Compound & Symmetry & Functional & Remark & Result \\
\hline
KO₄Cl & I4₁/a & PET-OMAD-S (machine-learned potential) & - & cell volume V (Z = 4) 363.4 Å³; volume per atom 15.14 Å³ \\
ThCr2Si2-type Pd₂SrSb₂ & I4/mmm & r2SCAN+rVV10 & - & cell volume V 234.3 Å³; number of formula units Z 2; volume per atom 23.43 Å³ \\
K₂MnTe₂ (potassium manganese telluride) & Ibam & PET-OMat-S (machine-learned potential) & - & cell volume V 750.7 Å³; number of formula units Z 4; volume per atom 37.53 Å³ \\
roquesite (InCuS₂) & - & r²SCAN & - & cell volume V (16 atoms) 339.4 Å³; volume per atom 21.21 Å³ \\
MoO₃ (molybdenum oxide) & P4̄2₁c & r2SCAN+U & - & cell volume V (32 atoms) 427.2 Å³ \\
C15 Rh₂La & Fd3̄m & PBE & - & cell volume V (24 atoms) 456.2 Å³ \\
SrReF6 & Fm-3m & r²SCAN & - & cell volume V (32 atoms) 665.0 Å³ \\
intermetallic Rh₂NiAg₃ & C2/m & PBEsol & - & cell volume V 174.0 Å³; number of formula units Z 2; volume per atom 14.50 Å³ \\
intermetallic ScMnRh₂ & P4/mmm & r²SCAN & - & cell volume V (4 atoms) 60.68 Å³; volume per atom 15.17 Å³ \\
BaRuO₄ (barium ruthenium oxide) & P2₁/c & r²SCAN & - & cell volume V (24 atoms) 413.8 Å³; volume per atom 17.24 Å³ \\
CsCo₂Se₂ (cesium cobalt selenide) & I4/mmm & r²SCAN & doubtful & cell volume V (10 atoms) 233.8 Å³ \\
antiperovskite SnSc₃C & - & LDA & - & cell volume V (5 atoms) 87.24 Å³ \\